First-principles data

crystal & symmetry & functional & remark & result \\
\hline
orthorhombic MnZnTiO$_{4}$ & Imma & PW91 & other calculations of this phase find no net moment & magnetic moment per formula unit 4.90 μB \\
rock-salt cadmium monosulfide & Fm$\bar{3}$m & r²SCAN & - & net magnetic moment 0.00 μB/formula unit \\
orthorhombic Pb$_{3}$O$_{2}$Br$_{2}$ & Pnma & r2SCAN+rVV10 & - & net moment per formula unit 0.00 μB \\
stannite copper cadmium germanium sulfide & - & r²SCAN & - & total magnetic moment per formula unit 0.00 μB \\